Calculated properties

## GaAl3N3As (Pm)
r2SCAN results
average N-site bond length (4 nearest neighbors): 1.988 angstrom